Computed values

r2SCAN predicts that ordered Ba0.5Ca0.5O (space group Pnma) has a distance to the convex hull of 59 meV/atom, a cohesive energy (E_coh) of 5.38 eV atom⁻¹ and a density of 4.94 g/cm3.
r2SCAN+rVV10 predicts that BaZnSe2 (space group Pnma) has a distance to the convex hull of 67 meV/atom, a cohesive energy (E_coh) of 3.89 eV atom⁻¹ and a density of 5.17 g/cm3.
r2SCAN+rVV10 predicts that Sr2Sb2Se5 (space group Ima2) has a distance to the convex hull of 122 meV/atom, a cohesive energy (E_coh) of 3.66 eV atom⁻¹, a density of 4.83 g/cm3 and a formation energy with SOC of -1.105 eV atom⁻¹.
r2SCAN gives PuS2O9 (space group P-1) a distance to the convex hull of 0.0 meV/atom, a cohesive energy (E_coh) of 4.71 eV atom⁻¹, a density of 4.44 g/cm3 and a formation energy with SOC of -1.831 eV atom⁻¹.
r2SCAN gives brookite TiO2 (space group Pbca) a distance to the convex hull of 0.0 meV/atom, a cohesive energy (E_coh) of 6.78 eV atom⁻¹ and a density of 4.12 g/cm3. Experiment gives TiO2 (Pbca) a density of 4.1 g/cm³ (brookite, mineral specific gravity). Experiment gives TiO2 (rutile, P42/mnm) a cohesive energy of 6.6 eV per atom.
r2SCAN predicts that Lu2GeO5 (space group Pnma) has a distance to the convex hull of 18 meV/atom, a cohesive energy (E_coh) of 6.48 eV atom⁻¹ and a density of 8.38 g/cm3.
r2SCAN+rVV10 gives Ni(NH3)4(SCN)2 (space group C2/m) a distance to the convex hull of 48 meV/atom, a cohesive energy (E_coh) of 3.90 eV atom⁻¹ and a density of 1.68 g/cm3.
r2SCAN gives Ca3SbN (space group P6_3/mmc) a distance to the convex hull of 70 meV/atom, a cohesive energy (E_coh) of 3.95 eV atom⁻¹, a density of 3.53 g/cm3 and a formation energy with SOC of -1.228 eV atom⁻¹.